DFT results

r2SCAN+rVV10 run on Mo₀.₇₅W₀.₂₅Te₂/PtSTe bilayer finished: interface binding energy = 15.80 meV Å⁻², van der Waals gap = 3.901 Å, interface dipole barrier = -0.053 eV
r2SCAN+SOC run on H₆In₂Ra in R3m finished: E_f = 0.04 eV per atom
DFT-PBEsol run on ordered HfS₁.₅Se₀.₅, neutral vacant Se site (site 2 of 2) in a sheet, 36-atom cell (remark: doubtful) finished: WF = 4.92 eV
DFT-r2SCAN run on TbTaO4 in P2/c, at 300 K finished: median MFP of heat-carrying phonons = 32 nm, median speed of heat-carrying phonons = 2.8 km/s, median relaxation time of heat-carrying phonons = 11 ps
DFT-r2SCAN run on LiSrY2(BO3)3 in P321 finished: average volume of lithium atoms by Bader partitioning = 2.8 Å^3, average volume of strontium atoms by Bader partitioning = 16.4 Å^3, average volume of yttrium atoms by Bader partitioning = 12.2 Å^3, average volume of boron atoms by Bader partitioning = 1.7 Å^3, average volume of oxygen atoms by Bader partitioning = 15.5 Å^3
r2SCAN+rVV10 run on I4/mmm WSi2(101) on Fddd SrN6(011) finished: d_min (film–substrate) = 2.12 Å, potential step due to the interface dipole = 1.31 eV
DFT-r2SCAN run on Ca3YV4O12 in Pm, (100) surface, ending in 2 O over O finished: WF = 3.75 eV
r2SCAN shifted to the HSE06 gap run on H₆Li₃MnNa in R-3m finished: long-wavelength limit of the optical refractive index n∞ = 1.78, ε∞ = 3.17, refractive index at 589 nm = 1.84, double refraction at long wavelengths = 0.006, Δn at 589 nm = 0.012, photon energy hν at the 1 per micron onset of direct absorption = 2.65 eV
DFT-r2SCAN run on Ru₂ScV in Fm-3m finished: reflectivity at 450 nm = 66 %, reflectivity at 550 nm = 58 %, reflectivity at 633 nm = 63 %, reflectivity at 650 nm = 64 %
DFT-r2SCAN run on CdSe(0001) contacted by AuCu₃ finished: interface energy = 0.82 J/m²
DFT-PBEsol run on Li3InAl2Se6 in I-4 finished: volume = 23.8 Å³ per atom
r2SCAN+U+rVV10 run on Br₈CuMn₃ in C2/m finished: E_f = -1.03 eV per atom
r2SCAN+U run on Cs₂NiO₆Pu in C2/m finished: effective hole mass parallel to b = 4.9 m0, mh at 3° to the (001) plane normal = 18 m0
r2SCAN+rVV10 run on C₁₈H₄₂O₂OsP₂ in P-1 finished: computed band gap = 2.44 eV
r2SCAN+rVV10 run on Fm-3m Ir(100) on top of Fm-3m CaS(100) (remark: this method failed a lab check: work of separation) finished: work of separation = 1.58 J/m²
DFT-HSE06 run on AlAuTe₂ in I-42m finished: computed band gap = 1.93 eV
r2SCAN+rVV10 run on HfSTe in C2/m finished: hafnium 5d occupation number per atom = 2.7, tellurium 5s occupation number per atom = 1.8, occupied Te 5s band center relative to the Fermi level = -11.22 eV, tellurium 5p occupation number per atom = 4.3, occupied Te 5p band center relative to the Fermi level = -2.69 eV, sulfur 3p occupation number per atom = 4.6
r2SCAN+D3(BJ) run on NbS₂Se₂W in P-3m1 finished: a = 3.311 Å, unit cell dimension c = 25.17 Å, density = 6.934 g/cm^3, mean nearest-neighbour distance = 2.479 Å
HSE06+D3 run on ClF₂OP in Pnma finished: computed band gap = 7.48 eV
DFT-r2SCAN run on Cu2Au4GaSb in R-3m finished: g(EF) = 0.30 per eV per atom
DFT-r2SCAN run on C₂NTb₄ in R-3m finished: density = 8.19 g/cm^3, decomposition energy (negative if stable) = 11 meV per atom, N(EF) = 0.22 per eV per atom
DFT-HSE06 run on Br₆HPdRb in P-1 finished: computed lowest direct bandgap = 1.49 eV, computed energy gap including spin-orbit interaction = 1.36 eV
optB86b-vdW run on BiLa in I4/mmm finished: computed band gap = 0.00 eV [measured: BiLa (NaCl type, Fm-3m): band gap 0 eV (a metal, no gap)]
r2SCAN+rVV10 run on AgGe₅Te₆ in C2/m finished: D(EF) with spin-orbit interaction = 0.40 per eV per atom